Computed values

formula	symmetry	method	permittivity at 633 nm (ε1)	permittivity at 633 nm (ε2)
In$_2$Ba$_3$	C2/c, #15	r²SCAN	-0.30	11
Be$_3$Ni$_2$Lu	P6/mmm, #191	r²SCAN	-5.1	11
AlAuNd	Pnma, #62	r²SCAN	-3.5	18
Sn$_3$AgTe$_4$	I4/mmm, #139	r2SCAN+rVV10	-2.9	37
Ru$_5$W$_2$TiB$_2$	P4/mbm, #127	r²SCAN	24	29
Ti$_6$O	P$\bar{3}$1c, #163	r²SCAN	3.9	26
Pd$_2$La$_2$Si	Immm, #71	r²SCAN	4.5	19
TiIn$_3$Y$_3$S$_8$	R$\bar{3}$m, #166	r2SCAN+rVV10	6.6	2.8
CaNaCs$_2$F$_6$	Fm$\bar{3}$m, #225	r²SCAN	1.7	0.01
SnNi$_4$As$_3$	Imm2, #44	r²SCAN	-7.8	15
AlGa$_2$Cu$_2$	Pmmn, #59	r²SCAN	-8.1	35
AuAgSb$_4$	P2/m, #10	r2SCAN+rVV10	-35	31
InAu$_2$Y$_2$	P4/mbm, #127	r²SCAN	-7.3	11
ZnCuCa$_2$	Amm2, #38	r²SCAN	-9.0	8.0
Zr$_2$BaS$_4$	Cmcm, #63	r²SCAN	7.7	6.9
Au$_4$TiZr$_3$	P4mm, #99	r²SCAN	4.2	26